formula  theory  conduction band offset of the top layer with respect to the bottom layer [eV]
Mo0.25W0.75Se2 on ZrS2  r2SCAN+rVV10 with HSE06 band edges  1.34